[PBE] RhSn4 (No. 141): cell volume (Z = 4) = 505.2 Å³, volume per atom = 25.26 Å³
[r²SCAN+rVV10] Br7Pb3 (No. 12): cell volume (40 atoms) = 1268 Å³, volume per atom = 31.71 Å³